Crystal, Space group, System, Theory, Remark, Formation energy with the Fermi level at midgap [eV]
BeTe, F-43m, "interstitial Te, in the growth that favours it most", r2SCAN with HSE06 band edges, -, 4.39
MgSn2O5, Cmcm, "Mg interstitial, in the growth regime where the defect forms most readily", r2SCAN with HSE06 band edges, further charges may be stable, -1.55
Mg2HgTe3, Cc, "Li at the Mg position, Wyckoff site 4a, (x, y, z) = (0.0, 0.25, 0.5), atomic chemical potentials minimizing the defect formation energy", r2SCAN+rVV10 with HSE06 band edges, further charges may be stable, 0.25
BaMg3TiN4, Cm, "Ba-site vacancy, in the growth regime where the defect forms most readily", r2SCAN with HSE06 band edges, -, 2.45
Ba2YAlSe5, P-1, "Ba-site vacancy, 2i site at (0.13, 0.48, 0.29), under the growth conditions most favorable for the defect", r2SCAN+rVV10 with HSE06 band edges, further charges may be stable, 1.13
BaAuSF, Cmme, "S vacancy, in the growth that favours it most", r2SCAN with HSE06 band edges, -, 1.71
YAlTeO6, P-31c, "Mg at the Al position, in the growth regime where the defect forms most readily", r2SCAN with HSE06 band edges, further charges may be stable, 0.51
antimony(III) oxide, Pccn, "N at the O position, crystallographic site 8e at (0.15, 0.06, 0.86), synthesis conditions most favoring the defect", r2SCAN with HSE06 band edges, -, 1.85